r2SCAN+rVV10 predicts that Ba2GeSe4 [P21/m, monoclinic] has a one-dimensional r.m.s. amplitude of vibration of barium atoms at 0 K of 0.044 Å, a one-dimensional r.m.s. amplitude of vibration of germanium atoms at 0 K of 0.042 Å and a one-dimensional r.m.s. amplitude of vibration of selenium atoms at 0 K of 0.049 Å.
r2SCAN+rVV10 predicts that brannerite-type MgV2O6 [C2/m] has a one-dimensional r.m.s. amplitude of vibration of magnesium atoms at 0 K of 0.053 Å, a one-dimensional r.m.s. amplitude of vibration of vanadium atoms at 0 K of 0.040 Å and a one-dimensional r.m.s. amplitude of vibration of oxygen atoms at 0 K of 0.061 Å.